{"formula": "CuIr2La2", "sg": "Immm, orthorhombic", "xc": "r2SCAN", "SC gap [meV]": 0.25, "relative variation of the superconducting energy gap Δ [%]": 79, "λL [nm]": 62, "superconducting coherence length [nm]": 250, "Sommerfeld constant γ including the electron-phonon factor (1 + λ) [mJ/(K² mol of formula units)]": 11, "spin-summed Fermi-level DOS [per eV per atom]": 0.56}
{"formula": "HfY2N3", "sg": "P-3m1, trigonal", "xc": "PBEsol+SOC", "SC gap [meV]": 0.037, "λL [nm]": 44, "superconducting coherence length [nm]": 3600, "Sommerfeld constant γ including the electron-phonon factor (1 + λ) [mJ/(K² mol of formula units)]": 3.5, "spin-summed Fermi-level DOS [per eV per atom]": 0.18, "ħω_p [eV]": 5.3}
{"formula": "Al6AuPtLa2", "sg": "P4mm, tetragonal", "xc": "r2SCAN", "SC gap [meV]": 0.062, "λL [nm]": 58, "superconducting coherence length [nm]": 1300, "Sommerfeld constant γ including the electron-phonon factor (1 + λ) [mJ/(K² mol of formula units)]": 14, "spin-summed Fermi-level DOS [per eV per atom]": 0.43, "ħω_p [eV]": 4.0}